{"formula": "rhombohedral NiFe", "sg": "R-3m, rhombohedral", "xc": "LDA", "magnetic moment per formula unit [μB]": 2.96}
{"formula": "LaCe2Rh2Pd2Si4", "sg": "Immm", "xc": "r2SCAN", "magnetic moment per formula unit [μB]": 0.00}
{"formula": "Hg2ZnTe3", "sg": "Cmc21", "xc": "r2SCAN", "magnetic moment per formula unit [μB]": 0.00}
{"formula": "orthorhombic Ca2FeO3", "sg": "Immm, orthorhombic", "xc": "r2SCAN", "remark": "another spin order may be lower", "magnetic moment per formula unit [μB]": 3.95}
{"formula": "cubic K2UBr6", "sg": "Fm-3m, cubic", "xc": "PBEsol", "remark": "another spin order may be lower", "magnetic moment per formula unit [μB]": 2.00}
{"formula": "monoclinic dilead molybdate (Pb2MoO5)", "sg": "C2/m, monoclinic", "xc": "r2SCAN+rVV10", "magnetic moment per formula unit [μB]": 0.00}
{"formula": "MgCdO2", "sg": "Pna21", "xc": "r2SCAN", "magnetic moment per formula unit [μB]": 0.00}
{"formula": "orthorhombic PaI2Br", "sg": "Imm2, orthorhombic", "xc": "r2SCAN+rVV10", "magnetic moment per formula unit [μB]": 0.00}
{"formula": "triclinic BaNiAs2O7", "sg": "P-1, triclinic", "xc": "r2SCAN+U", "magnetic moment per formula unit [μB]": 0.00}
{"formula": "orthorhombic calcium hafnate", "xc": "r2SCAN", "magnetic moment per formula unit [μB]": 0.00}
{"formula": "Bi2O2(TeO3)", "sg": "C2", "xc": "r2SCAN+rVV10", "magnetic moment per formula unit [μB]": 0.00}
{"formula": "orthorhombic MgCdS2", "sg": "Pna2_1, orthorhombic", "xc": "r2SCAN+rVV10", "magnetic moment per formula unit [μB]": 0.00}
{"formula": "ZnO", "sg": "P42/mnm", "xc": "r2SCAN", "magnetic moment per formula unit [μB]": 0.00}
{"formula": "Tb2AlGe3", "sg": "Pnma", "xc": "r2SCAN", "remark": "4f moments left out", "magnetic moment per formula unit [μB]": 0.00}
{"formula": "hexagonal MnB3", "sg": "P-6m2, hexagonal", "xc": "r2SCAN", "magnetic moment per formula unit [μB]": 0.00}
{"formula": "rhombohedral RbDyO2", "sg": "R-3m, rhombohedral", "xc": "r2SCAN", "remark": "other calculations of this phase find no net moment", "magnetic moment per formula unit [μB]": 5.0}